Computed values

[r2SCAN+rVV10] GdRbSe2 (R-3m), 300 K: single-grain lattice thermal conductivity κ_l (a axis, 100 nm grain) = 3.2 W m⁻¹ K⁻¹, lattice thermal conductivity κ_L of an individual 100 nm crystallite along the b axis = 3.2 W m⁻¹ K⁻¹, intragranular κ_lat along the c axis (grain size 100 nm) = 1.6 W m⁻¹ K⁻¹
[r2SCAN meta-GGA] TiCr2Na2S6 (C2/m): main component V_zz of the EFG tensor at Na = -0.50 ×10²¹ V/m², (V_xx − V_yy)/V_zz at the Na site = 0.00, modulus of the sodium nuclear quadrupole coupling e²Qq/h = 1.26 MHz, highest-frequency Na NQR line = 0.631 MHz, main component V_zz of the EFG tensor at Cr = -0.85 ×10²¹ V/m², (V_xx − V_yy)/V_zz at the Cr site = 0.23
[r2SCAN meta-GGA] IrNi3Cu2 (P-3m1): ΔE_f = 0.05 eV atom⁻¹
[r2SCAN meta-GGA] Zn3InAlO6 (R3m), (11-20) surface, ending in Zn3InAlO6 over Zn3InAlO6: filled surface-state position with respect to the VB maximum = 0.26 eV, E_CBM − E_SS (lowest unoccupied surface state) = 0.13 eV, mean tensile surface stress (τ_11 + τ_22)/2 = 0.6 N/m
[r2SCAN meta-GGA] AuPd2Mg3La3 (P-62m): Au 5d PDOS per atom integrated over occupied states = 9.7, normalized first moment of the occupied Au 5d projected density of states about E_F = -5.13 eV
[r2SCAN meta-GGA] AlInAu2Li4 (P-4m2): bare plasma frequency ω_pl = 7.12 eV, square root of the mean-square Fermi velocity = 10.3 ×10⁵ m/s, bulk resistivity × electron mean free path = 10.3 ×10⁻¹⁶ Ω m², ω_p,min = 6.97 eV, ħω_p (max) = 7.19 eV, figure of merit ρλ along the optimal transport axis = 10.1 ×10⁻¹⁶ Ω m²
[rev-vdW-DF2] ordered Mo0.75W0.25Te2 (Imm2) (remark: doubtful: two programs disagree under rev-vdW-DF2): hole effective mass (harmonic mean over directions) = 1.524 m0
[r2SCAN+rVV10] cubic CdS(100)/tetragonal BaO2(001): work of separation = 0.46 J m⁻², minimum distance across the interface d_min = 2.41 angstrom, interface dipole (ID) = 0.83 eV
[r2SCAN meta-GGA] Ir2RhSc4 (R-3m): ρ(300 K) = 23.0 μΩ-cm
[r2SCAN+D3(BJ)-ATM] ZrSHBr (R3m), sheet, 2 layers: cleavage energy = 0.40 J m⁻²
[r2SCAN+rVV10 with HSE06 band edges] Cr(110) bonded to Y2SiO5(−111) (X2 oxyorthosilicate structure): E_c − E_F at the interface = 2.47 eV
[r2SCAN+rVV10] Fr2LiPuI6 (Fm-3m): electron DOS mass m_de = 8.8 m0, N_c at 300 K = 6.6e+20 per cm³, separation between the lowest conduction band and the next one of the same spin = 0.00 eV, m_h* (DOS) = 20 m0, valence-band effective DOS at 300 K = 2.2e+21 per cm³, spacing between the uppermost valence band and the next one of like spin = 0.20 eV